Simulation summary

| compound | symmetry | method | result |
|---|---|---|---|
| YbBiO2I | P2_1/m | DFT-r2SCAN | electron effective mass 1.20 electron masses |
| Pd3AgB (palladium silver boride) | Amm2 | DFT-r2SCAN | absorption of a small sphere in water (400 to 700 nm) 23 μm²/μm³; absorption of a small sphere in water (700 to 1350 nm) 6.7 μm²/μm³ |
| antifluorite Li2S | Fm-3m | SCAN | theoretical least direct gap 5.00 eV |
| HfCoRhCu intermetallic | Pmmm | DFT-r2SCAN | colour CIELAB (L*) 81; colour CIELAB (a*) -1; colour CIELAB (b*) -1; colour CIELAB (C*) 1 |